compound  symmetry  functional  wavenumber of the lowest-lying optical phonon at the Brillouin zone centre (negative if imaginary) [cm^-1]  ε∞ (isotropic average)  zero-frequency electronic refractive index (directional average)
Be2CdS2Se  Cmc2_1, no. 36  PBEsol  61.26  6.284  2.507